First-principles data

UIrGa5 [P4/mmm, no. 123] / r²SCAN / real dielectric function ε1(633 nm) 4.4 / imaginary dielectric function ε2(633 nm) 23
Sr2InGe [P21/m, no. 11] / r²SCAN / real dielectric function ε1(633 nm) 9.2 / imaginary dielectric function ε2(633 nm) 18
La2Pd3Al9 [Cmcm, no. 63] / r²SCAN / real dielectric function ε1(633 nm) 3.9 / imaginary dielectric function ε2(633 nm) 28
Sc3Pt7Si4 [C2/m, no. 12] / r²SCAN / real dielectric function ε1(633 nm) 6.4 / imaginary dielectric function ε2(633 nm) 19
Zr6C5 [C2/m] / r²SCAN / real dielectric function ε1(633 nm) 7.7 / imaginary dielectric function ε2(633 nm) 15
Ti5In2Si2 [Cmce, no. 64] / r²SCAN / real dielectric function ε1(633 nm) 2.0 / imaginary dielectric function ε2(633 nm) 19
SrCa2Cu6 [P6/mmm, no. 191] / r²SCAN / real dielectric function ε1(633 nm) -5.6 / imaginary dielectric function ε2(633 nm) 9.3
silver monofluoride [Pmmn, no. 59] / r²SCAN / real dielectric function ε1(633 nm) 5.1 / imaginary dielectric function ε2(633 nm) 1.6